Simulation summary

formula, symmetry, system, theory, harmonic heat capacity at 298 K by PBEsol [J/(mol K)]
Er1 F5 Mg1, "Immm, #71", -, "PBEsol, harmonic, at constant volume", 147.7
LiZr2N3, C2/m, -, "PBEsol, harmonic, at constant volume", 115.8
Ge2 Pd2 Sc1, "I4/mmm, #139", element: Ge, "PBEsol, harmonic, at constant volume", 118.5
BaHg2Pb2, I4/mmm, element: Ba, "PBEsol, harmonic, at constant volume", 123.5
Ag1 Bi1 Te2, "Fd-3m, #227", -, "PBEsol, harmonic, at constant volume", 98.4
Ca1 Rh2 Si2, "I4/mmm, #139", -, "PBEsol, harmonic, at constant volume", 110.5
Ga2 In2 Sr1, "I4/mmm, #139", element: Sr, "PBEsol, harmonic, at constant volume", 121.5
Cu1 P2 Si1, "I-42d, #122", -, "PBEsol, harmonic, at constant volume", 84.8